First-principles data

[r2SCAN] Al₂Rh₂Y (P4/nmm): principal component of the electric field gradient at the yttrium site = 0.67 ×10²¹ V/m², yttrium electric field gradient (EFG) asymmetry parameter = 0.00
[r2SCAN] Ir₃Zr₂Ca (P4/mmm): unscreened Drude plasma frequency ħω_p = 4.51 eV, smallest principal Drude plasma energy ħω_p = 3.71 eV, energy of the lowest-lying plasmon = 11.95 eV, localised surface plasmon Q factor (−ε1/ε2) for 633 nm light = 0.26, fraction of incident sunlight absorbed by an opaque specimen = 43 %, luminous transmittance of a 10 nm thick film = 38 %
[r2SCAN+DMFT at 600 K with a fixed double counting] Ni2MnTe2 (P-3m1), double counting: fixed, bands: r2scan, kelvin: 600: magnetic-ion contribution to the states at the poorer edge of the DMFT gap (0 if there is no gap or a wide band sets it) = 0.00 %, DMFT average long-lived local moment per Mn atom = 4.09 Bohr magnetons
[r2SCAN+rVV10] ordered Bi₂Te₂.₅S₀.₅ (Cm): bulk modulus B0 = 29 GPa